Computed values

Ba$_3$Sr$_2$ZnO$_6$ (space group C2) by rigid-ion Morse (force field) → min. optical phonon freq. at Γ (imag. as negative) 50.12 cm⁻¹
LuIr$_3$B$_2$ (space group P6/mmm) by DFT (r2SCAN) → ρ$_0$ × λ (∥ c) 9.075 10⁻¹⁶ Ω m²
Sc$_3$NpS$_6$ (space group P2$_1$/m) by DFT (r2SCAN) → Sc 3d electron count per atom (filled states) 1.6, Np 6d electron count per atom (filled states) 2.0, Np 5f electron count per atom (filled states) 4.2, occupied Np 5f band centre relative to the VBM -0.58 eV, S 3p electron count per atom (filled states) 4.7, occupied S 3p band centre relative to the VBM -3.35 eV
KNaSrCaI6 (space group R3), -1% uniaxial strain along [11-20] by hybrid DFT (HSE06) → computed E$_{gap}$ 5.23 eV
CaZrO3/KNbO3 on KNbO3(001) by a dielectric-dependent hybrid + spin-orbit coupling → ΔE$_v$ (CaZrO$_3$ relative to KNbO$_3$) -0.516 eV, computed band gap E$_g$ of CaZrO$_3$ 6.171 eV, computed band gap E$_g$ of KNbO$_3$ 2.889 eV
In8GaPb2 (space group C2/m) by DFT (r2SCAN) → bulk elastic modulus 40 GPa
Ta$_2$NbC$_3$ (space group Immm) by DFT (r2SCAN) → L* value 77, CIELAB red-green coordinate a* 2, b* value 23, chroma C* 23
Ca7Tl2PbN2 (space group Cmmm) by DFT (r2SCAN) → L* value 71, CIELAB red-green coordinate a* 0.00, b* value 1, chroma C* 1